* MnNi2Al3 (space group P4/mmm): PBEsol (remark: not the ground state) volume of the unit cell 72.10 Å³, number of formula units Z 1